LiPd7 (No. 225) was studied in r2SCAN, where its electronic DOS at the Fermi energy equals 1.12 per eV per atom.
LaAgAl2 (No. 166) was studied in r2SCAN, where its real dielectric function ε1(633 nm) equals -4.2 and its imaginary permittivity ε″ at 633 nm equals 26.
Within r2SCAN, a-Al2O3 on GaN (remark: a learned potential made the glass) is found to have a density of the dielectric of 2.84 g/cm3 and an ε∞ of the gate dielectric of 2.61.
Within r2SCAN+rVV10 with HSE06 band edges, a Pm-3m HoMg (110) contact to Pm-3m Ca3SnO (110) (remark: this method failed a lab check: a barrier's change between two metals on one substrate; 4f levels left out) is found to have a Schottky barrier to the conduction band of 0.529 eV and a Schottky barrier to the valence band of -0.288 eV.
The (01-111) surface of Sb2Te2S (R-3m) (ending in Te over Sb, from the bulk band edges) was studied in r2SCAN+rVV10, where its surface ionisation energy equals 4.53 eV.
Within RPA@r2SCAN, ZnMg2S3 (No. 156) is found to have a ΔEf of -1.54 eV atom⁻¹.
Within r2SCAN, MoN2 (P-6m2) (at 2.5 GPa) is found to have a volume of 9.4 Å³/atom.
Within r2SCAN+U, KPuGeO5 (No. 15) is found to have a depth of the other spin channel's band edge below the valence band maximum of 0.67 eV and a width of the fully spin-polarized energy window above the CBM of 0.82 eV.
ZrOTe (P4/nmm) was studied in r2SCAN with spin–orbit coupling (remark: The undoped crystal's own electrons and holes change the coefficient by 10 μV/K or more up to 10¹⁸ per cm³ at 600 K and up to 10¹⁹ at 900 K, and the second set's often at heavier doping and lower temperature too. Those values hang on the gap, and on giving electrons and holes the same relaxation time. r2SCAN usually makes a gap too narrow. HSE06 gives these bands a gap of 1.04 eV), where its intrinsic Seebeck coefficient at 600 K with DOS scattering equals 508 μV K⁻¹ and its intrinsic Seebeck coefficient at 900 K with DOS scattering equals 348 μV K⁻¹.
Within r2SCAN, Na3Ag2HP4O14 (P-1) is found to have a mean atoms-in-molecules (AIM) charge on Na of 0.90 e, a mean atoms-in-molecules (AIM) charge on Ag of 1.11 e, a mean atoms-in-molecules (AIM) charge on H of 0.67 e, a mean atoms-in-molecules (AIM) charge on P of 3.86 e and a mean atoms-in-molecules (AIM) charge on O of -1.50 e.
Ni3Ga2Ge (No. 164) was studied in SevenNet-0 (machine-learned potential), where its elastic constant C11 equals 170.9 GPa, its elastic constant C12 equals 128.1 GPa, its elastic constant C13 equals 112.4 GPa, its elastic constant C33 equals 176.6 GPa and its elastic constant C44 equals 10.09 GPa.
Within r2SCAN with spin–orbit coupling, MgGeSe2 (No. 164) (remark: The undoped crystal's own electrons and holes change the coefficient by 10 μV/K or more up to 10¹⁸ per cm³ at 900 K, and the second set's often at heavier doping and lower temperature too. Those values hang on the gap, and on giving electrons and holes the same relaxation time. r2SCAN usually makes a gap too narrow. HSE06 gives these bands a gap of 1.33 eV) is found to have an intrinsic a-axis thermopower at 600 K of -538 μV K⁻¹, an intrinsic a-axis thermopower at 900 K of -265 μV K⁻¹, a Seebeck tensor component Scc at 600 K without doping of -249 μV K⁻¹ and a Seebeck tensor component Scc at 900 K without doping of -359 μV K⁻¹.
Within r2SCAN, Mg5PdAu2Sn2 (No. 127) is found to have a hyperbolic spectral bandwidth Δ(ħω) of 0.00 eV and an absorptive part ε2 of the interband dielectric function averaged from 800 to 2500 nm of 74.
Within r2SCAN+rVV10, a-Nb0.78Ta0.15Ti0.07Ox (remark: a learned potential made the glass) is found to have a Cahill–Pohl κ_min at 300 K of 0.82 W/m·K, a high-temperature limit of the Cahill-Pohl minimum thermal conductivity of 0.89 W/m·K, a longitudinal sound velocity of 4.47 km/s and a transverse speed of sound of 2.54 km/s.
TaAt4 (No. 12) was studied in r2SCAN+rVV10, where its principal EFG component Vzz at the Ta site equals -5.54 ×10²¹ V/m², its quadrupole asymmetry parameter for tantalum equals 0.75, its magnitude of the Ta quadrupole coupling constant equals 425 MHz and its highest zero-field quadrupole resonance frequency of the Ta nuclei equals 85.6 MHz.
Within r2SCAN with spin–orbit coupling, Sr2MgBiP (No. 36) (remark: The undoped crystal's own electrons and holes change the coefficient by 10 μV/K or more up to 10¹⁸ per cm³ at 900 K, and the second set's often at heavier doping and lower temperature too. Those values hang on the gap, and on giving electrons and holes the same relaxation time. r2SCAN usually makes a gap too narrow. HSE06 gives these bands a gap of 0.95 eV) is found to have an intrinsic Seebeck coefficient at 600 K of -23 μV K⁻¹ and an intrinsic Seebeck coefficient at 900 K of -55 μV K⁻¹.
Fe6AlGaSi4 (I4/mmm) (+3% uniaxial strain along [001], other dimensions held) was studied in rSCAN, where its D(E) averaged from about 0.4 eV below to about 0.4 eV above EF equals 0.583 states/eV per atom.
Sr2LaGaSe5 (No. 36) was studied in HSE06, where its calculated smallest direct gap equals 1.95 eV and its calculated band-gap energy (incl. SOC) equals 1.87 eV.
Within r2SCAN, SrRuO3 (Pnma) is found to have a principal EFG component Vzz at the Sr site of -3.80 ×10²¹ V/m², a quadrupole asymmetry parameter for strontium of 0.96, a magnitude of the Sr quadrupole coupling constant of 28.1 MHz and a highest zero-field quadrupole resonance frequency of the Sr nuclei of 4.30 MHz.
When CuF2 (P21/c) is measured, the density is 4.85 g/cm³. Within r2SCAN, monoclinic CuF2 is found to have a shear modulus of 30.4 GPa, a tensile modulus of 81.4 GPa, a lateral contraction ratio ν of 0.34, a crystallographic density Dx of 4.90 g/cm3, a bulk modulus of 80.6 GPa and a universal anisotropy index A^U of 2.6.
Sr3Cu2In9 (Immm) was studied in r2SCAN, where its bare plasma frequency ωpl equals 4.15 eV, its root-mean-square Fermi velocity equals 7.07 ×10⁵ m/s, its ρ·λ equals 21.0 ×10⁻¹⁶ Ω m², its smallest intraband plasma frequency equals 3.66 eV, its max. plasma freq. equals 4.50 eV and its ρλ along the most favorable axis equals 18.0 ×10⁻¹⁶ Ω m².
Within r2SCAN+rVV10 with HSE06 band edges, Pt(001) on BaO-ended BaTiO3(001) (cubic perovskite structure) (remark: the interface didn't stay intact) is found to have a Schottky barrier to the conduction band of 1.98 eV.
Within r2SCAN, SmIrIn (No. 189) is found to have an Im ε_inter at ħω = 3 eV of 18 and an Im ε_inter at ħω = 5 eV of 8.2.
ZrCo6Sn6 (No. 191) was studied in r2SCAN, where its size of the spin moment per zirconium atom with spin-orbit interaction included equals 0.48 μB and its size of the spin moment per cobalt atom with spin-orbit interaction included equals 1.42 μB.